Calculated properties

## rock-salt ScSe [Fm-3m]
PBEsol with the coupling to phonons results
Sommerfeld coefficient: 5.32 mJ/(mol K²)

## Sc4ZrP5 [P63/mmc]
PBEsol with the coupling to phonons results
Sommerfeld coefficient: 11.67 mJ/(mol K²)

## TiMo2C2 [R-3m]
PBEsol with the coupling to phonons results
Sommerfeld coefficient: 11.67 mJ/(mol K²)